DFT results

## ScZrSi (P-62m, #189)
DFT-PBEsol results
DOS within ~0.4 eV of E_F: 1.072 states/eV per atom

## Cu10AlIn (P-62m, #189), -2% biaxial strain in the (0001) plane
rMS-RPBEl results
DOS within ~0.4 eV of E_F: 0.277 states/eV per atom

## CrAu5 (C2/m)
DFT (r2SCAN) results
remark: not the ground state
DOS within ~0.4 eV of E_F: 0.365 states/eV per atom
electron spin polarization in an energy window around E_F: 23.97 %
largest local magnetic moment (spin contribution): 4.006 μ_B

## Zr2WTiTe8 (C2/m)
r²SCAN+rVV10 results
DOS within ~0.4 eV of E_F: 0.524 states/eV per atom

## RuMoSi4C6 (P3m1, #156)
AM05 results
DOS within ~0.4 eV of E_F: 0.288 states/eV per atom

## TiNb10 (C2/m, #12)
DFT (r2SCAN) results
DOS within ~0.4 eV of E_F: 1.415 states/eV per atom

## YZnIn6 (P4/mmm)
DFT-PBEsol results
DOS within ~0.4 eV of E_F: 0.484 states/eV per atom

## MnRhZn2 (P4/mmm, #123)
DFT-PBEsol results
DOS within ~0.4 eV of E_F: 0.599 states/eV per atom
electron spin polarization in an energy window around E_F: -46.87 %
largest local magnetic moment (spin contribution): 3.497 μ_B
orbital moment m_orb of the most strongly magnetic element: 0.017 μ_B
G_H: 56.56 GPa
VRH Young's modulus: 151.0 GPa

## Sc2Pd2Ge3 (P2_1/m, #11), neutral scandium vacancy (VSc) (12-fold site), 28-atom cell
hybrid DFT (HSE06) results
DOS within ~0.4 eV of E_F: 0.357 states/eV per atom

## Ni2PTe2 (P6_3/mmc, #194), substitutional aluminum on the nickel site (AlNi), 1 in 12
r²SCAN+D3(BJ) results
DOS within ~0.4 eV of E_F: 0.472 states/eV per atom

## Ti2Co3Si (P63/mmc)
DFT-PBEsol results
DOS within ~0.4 eV of E_F: 1.069 states/eV per atom

## BaCa3Zn4Ge4 (C2/m, #12), -2.4% uniaxial strain along [001]
vdW-DF2 results
DOS within ~0.4 eV of E_F: 0.254 states/eV per atom
E(ε) − E(0): 3.514 meV/atom
uniaxial tensile stress (negative in compression): -1.880 GPa